Calculations on Ti₁₂CO₃N₂ (Cmm2, no. 35) (2.5 GPa) with r2SCAN yield a longest distance from Ti to its first shell of neighbours of 2.102 Å and a change in volume of -1.196 %.

With HSE06, we obtain for Mg₂TiO₄ (Imma, no. 74) (ε_biax = -2.4% in the (010) plane) a longest distance from Ti to its first shell of neighbours of 1.871 Å and a strain normal to the (010) plane of 1.661 %.